DFT results

Q: What does DFT (PBEsol) give for AlGa2Ni4Gd (R-3m)?
A: The unit cell volume (hexagonal axes) is 338.3 Å³ and the number of atoms in the cell is 24.

Task: estimate the PBE+D3(BJ) result for Bi2Cd3S2Cl8 (C2/m).
Answer: unit cell volume 783.1 Å³ and number of atoms in the cell 30

Task: estimate the r²SCAN+rVV10 result for BeMgSe2 (I-42d).
Answer: unit cell volume 338.1 Å³, number of formula units Z 4 and volume per atom 21.13 Å³

Task: estimate the GFN1-xTB (tight binding) result for Sn3SiGe4 (Amm2).
Answer: unit cell volume 416.0 Å³ and number of formula units Z 2

Q: What does r²SCAN+rVV10 give for SnSbSe3 (R3m)?
A: The unit cell volume (hexagonal axes) is 395.7 Å³, the number of atoms in the cell is 15 and the volume per atom is 26.38 Å³.

Q: What does r²SCAN+U give for NiCs4O5 (P-1)?
A: The unit cell volume is 475.6 Å³ and the number of formula units Z is 2.

Q: What does PET-OMat-S (machine-learned potential) give for PbCu2NP (P4/mmm)?
A: The unit cell volume is 82.10 Å³ and the number of formula units Z is 1.

Task: estimate the BEEF-vdW result for TaNb2Ni2Al7 (Cm).
Answer: unit cell volume (Z = 2) 367.5 Å³

Task: estimate the r2SCAN meta-GGA result for Fe6MgGe6 (P6/mmm).
Answer: unit cell volume (Z = 1) 179.9 Å³ and volume per atom 13.84 Å³

Task: estimate the PET-OMat-S (machine-learned potential) result for GaLiO2 (I4_1/amd).
Answer: unit cell volume (16 atoms) 144.8 Å³

Task: estimate the r²SCAN+U result for Ba2Fe6O11 (R3).
Answer: unit cell volume (hexagonal axes, Z = 3) 835.6 Å³ and volume per atom 14.66 Å³

Q: What does PET-MAD-S 1.6 (machine-learned potential) give for Nb5TaTi2 (P4_2/mmc)?
A: The unit cell volume is 286.6 Å³ and the number of formula units Z is 2.

Q: What does PET-OMAD-S (machine-learned potential) give for GeSi7 (Amm2)?
A: The unit cell volume is 325.1 Å³ and the number of formula units Z is 2.

Q: What does DFT (PBE) give for VNbTa4C2N4 (P3m1)?
A: The unit cell volume (12 atoms) is 129.6 Å³.

Q: What does MACE-MPA-0 (machine-learned potential) give for PtSc3O (Pm-3m)?
A: The unit cell volume (5 atoms) is 82.64 Å³.

Task: estimate the r2SCAN meta-GGA result for Al4Pa (Imma).
Answer: unit cell volume (Z = 4) 377.4 Å³ and volume per atom 18.87 Å³

Task: estimate the r²SCAN+D4 result for BiSbSe3 (R3m).
Answer: unit cell volume (hexagonal axes) 424.0 Å³, number of formula units Z 3 and volume per atom 28.27 Å³

Task: estimate the PET-OMat-S (machine-learned potential) result for TiGe3O8 (C2/m).
Answer: unit cell volume 240.1 Å³ and number of atoms in the cell 24

Task: estimate the DFT (PBEsol) result for ordered Sn0.2Si0.8C (I-4m2).
Answer: unit cell volume 226.7 Å³ and number of atoms in the cell 20

Q: What does HSE06 hybrid DFT give for Ag2Ba3O5 (Pbca)?
A: The unit cell volume (Z = 8) is 1422 Å³.

Q: What does r2SCAN meta-GGA give for SrAu4Zn2 (I4/mmm)?
A: The unit cell volume is 267.1 Å³, the number of atoms in the cell is 14 and the volume per atom is 19.08 Å³.

Task: estimate the r2SCAN meta-GGA result for AlTiN2 (Pmmn).
Answer: unit cell volume (Z = 2) 84.04 Å³

Task: estimate the r²SCAN+D4 result for InBPSb (Pmm2).
Answer: unit cell volume (8 atoms) 168.4 Å³ and volume per atom 21.05 Å³

Q: What does MS2 give for FeTe (Fm-3m) (remark: not the ground state)?
A: The unit cell volume is 158.1 Å³, the number of atoms in the cell is 8 and the volume per atom is 19.76 Å³.